First-principles data

Within r²SCAN, niobium iron antimonide (space group P6̄2m) is found to have a net magnetic moment of 0.00 μB per formula unit. MnPdPtNi₉ (space group P4mm) was studied in PBEsol (remark: another spin order may be lower), where its net moment per formula unit equals 9.60 μB. Within r2SCAN+rVV10, CsSb₂I₇ (space group Fmm2) is found to have a net moment per formula unit of 0.00 μB. Within PBEsol, CoNi (space group P4/nmm) is found to have a magnetic moment of 2.20 μB/formula unit. Within r2SCAN+U, Na₂NiPuO₆ (space group P2₁/c) is found to have a magnetic moment of 2.0 μB per formula unit. Within r²SCAN, TaFeB (space group P6̄2m) is found to have a magnetic moment of 0.3 μB per formula unit. MgCoO2 (space group Cm) was studied in r²SCAN, where its magnetic moment equals 0.00 μB/formula unit. Within r²SCAN, U3Cu4Ge4 (space group Immm) is found to have a magnetic moment per formula unit of 0.00 μB. Tl₂TiO₃ (space group Cmcm) was studied in r2SCAN+rVV10, where its net moment per formula unit equals 0.00 μB. Within r²SCAN, Rb₂Pu₃RuO₁₂ (space group P2) is found to have a net magnetic moment of 10.00 μB/formula unit. Within r²SCAN, CuMn₂GeO₆ (space group R3) (remark: another spin order may be lower) is found to have a magnetic moment per formula unit of 7.0 μB. Within r²SCAN, BaIrO₄ (space group P1̄) is found to have a magnetic moment of 0.00 μB/formula unit. VSiF7 (space group P-3) was studied in r2SCAN+U+rVV10 (remark: the magnetic order is undecided), where its magnetic moment equals 2.00 μB per formula unit. Within rev-vdW-DF2, titanium nitride fluoride (space group Pmmn) is found to have a magnetic moment of 0.00 μB per formula unit. Within r²SCAN, LuCuMgS₃ (space group Cmcm) is found to have a total magnetic moment per formula unit of 0.00 Bohr magnetons. Sb₃SeS₃ (space group P1̄) was studied in r2SCAN+rVV10, where its magnetic moment equals 0.00 μB per formula unit.